Calculated properties

At the DFT (r2SCAN) level, monoclinic intermetallic CaZn2Sn2 (P21/m, monoclinic) shows a volume of the conventional unit cell (10 atoms) of 232.3 Å³.
At the DFT (r2SCAN) level, tetragonal strontium copper gallium germanide SrCuGaGe2 (I-4m2, tetragonal) shows a unit cell volume (Z = 2) of 197.8 Å³ and a volume per atom of 19.78 Å³.
At the MACE-MPA-0 (machine-learned potential) level, orthorhombic GeSe2 (Fdd2, orthorhombic) shows a unit cell volume (72 atoms) of 2263 Å³.
At the DFT (PBE) level, tetragonal barium magnesium silicide BaMgSi (P4/nmm, tetragonal) shows a unit-cell volume of 170.5 Å³ and a number of formula units Z of 2.